Simulation summary

[r2SCAN meta-GGA] trigonal SrInSnH (P3m1): unit cell volume = 99.28 Å³, number of atoms in the cell = 4, volume per atom = 24.82 Å³
[r2SCAN meta-GGA] Ga2Al2As3Sb (Fmm2): unit cell volume = 777.8 Å³, number of atoms in the cell = 32, volume per atom = 24.31 Å³
[HSE06 hybrid DFT] trigonal CaLaCu2As2 (P-3m1): unit cell volume = 125.2 Å³, number of formula units Z = 1
[r2SCAN meta-GGA] orthorhombic Mg3Rh2Cu (Cmmm): unit cell volume = 177.3 Å³, number of atoms in the cell = 12, volume per atom = 14.78 Å³
[DFT (PBEsol)] ScTaGa2 (Pmm2): unit cell volume (4 atoms) = 70.87 Å³
[MACE-MPA-0 (machine-learned potential)] rhombohedral HAlO2 (R3m): unit cell volume (hexagonal axes, 12 atoms) = 96.35 Å³, volume per atom = 8.029 Å³
[PET-OMat-S (machine-learned potential)] rhombohedral Ba3Au2 (R-3): unit cell volume (hexagonal axes, Z = 9) = 1774 Å³, volume per atom = 39.43 Å³
[PET-OMat-S (machine-learned potential)] hexagonal MgTa2B6 (P6/mmm): unit cell volume = 82.66 Å³, number of formula units Z = 1, volume per atom = 9.185 Å³
[r2SCAN meta-GGA] rhombohedral WMoO6 (R3m): unit cell volume (hexagonal axes, 24 atoms) = 338.0 Å³, volume per atom = 14.08 Å³
[r2SCAN+rVV10] BiTeF (P63mc): unit cell volume = 161.2 Å³, number of atoms in the cell = 6, volume per atom = 26.87 Å³
[HSE06 hybrid DFT] orthorhombic Ru2AgCu3 (Amm2): unit cell volume = 162.8 Å³, number of formula units Z = 2, volume per atom = 13.56 Å³
[rev-vdW-DF2] Pt2ZnSn (F-43m): unit cell volume (16 atoms) = 276.1 Å³
[WC] zinc-blende aluminium arsenide (F-43m): unit cell volume (8 atoms) = 183.5 Å³, volume per atom = 22.94 Å³
[HSE06 hybrid DFT] tetragonal TiTaGe (P4/nmm): unit cell volume = 96.51 Å³, number of atoms in the cell = 6, volume per atom = 16.08 Å³
[PBE+D3] monoclinic LiSrBO3 (P21/c): unit cell volume (Z = 4) = 280.8 Å³
[PET-OMat-S (machine-learned potential)] MnP-type platinum monogermanide (Pnma): unit cell volume = 134.7 Å³, number of atoms in the cell = 8
[DFT (PBE)] A15 V3Ir (Pm-3n): unit cell volume (8 atoms) = 109.4 Å³, volume per atom = 13.67 Å³
[HSE06 hybrid DFT] triclinic HgZn2Cd2STe4 (P1): unit cell volume (10 atoms) = 304.2 Å³
[r2SCAN meta-GGA] monoclinic SrTiSb2O8 (C2/c): unit cell volume (48 atoms) = 723.7 Å³
[LAK] orthorhombic TaRuIrAl (Pmmm): unit cell volume = 60.82 Å³, number of atoms in the cell = 4, volume per atom = 15.20 Å³
[r2SCAN+D3(BJ)] monoclinic LaH2Cl (C2/m): unit cell volume = 274.8 Å³, number of atoms in the cell = 16
[MACE-MPA-0 (machine-learned potential)] Sc4ZrAg (P4/mmm): unit cell volume = 139.0 Å³, number of atoms in the cell = 6
[r2SCAN meta-GGA] monoclinic CdZn4Se2Te3 (Cm): unit cell volume = 546.9 Å³, number of formula units Z = 2
[DFT (PBEsol)] hexagonal Zr4N2AsSb (P-6m2): unit cell volume (Z = 1) = 129.5 Å³